{"compound": "BaPd2Zn2", "space_group": "I4/mmm, no. 139", "method": "r2SCAN meta-GGA", "unscreened plasma energy of free electrons [eV]": 4.64, "least unscreened plasma energy over polarisations [eV]": 3.48, "lowest plasmon [eV]": 9.59, "plasmonic quality −ε1/ε2 at 633 nm": 0.14, "sunlight absorbed by an opaque piece [%]": 40, "daylight through a 10 nm film [%]": 29}